{"compound": "YScMg2Au4", "space_group": "R-3m, rhombohedral", "method": "r2SCAN", "remark": "metallic, and in good metals electrons carry most of the heat", "B/G ratio": 3.01, "compressional wave velocity [km s⁻¹]": 3.67, "transverse acoustic velocity [km s⁻¹]": 1.76, "average sound velocity [km s⁻¹]": 1.98, "Debye temperature (Θ_D) [K]": 219, "amorphous limit of the lattice thermal conductivity [W/m-K]": 0.55}